According to r2SCAN, CsNaTiF₆ (Pbcm) has an elastic modulus c11 of 58.2 GPa, an elastic modulus c12 of 31.1 GPa, an elastic modulus c13 of 17.2 GPa, an elastic modulus c22 of 39.7 GPa, an elastic modulus c23 of 15.2 GPa and an elastic modulus c33 of 69.2 GPa.